DFT results

1. Hg2SeTe in P-4m2: Stillinger-Weber (force field) cell volume V 123.3 Å³, number of formula units Z 1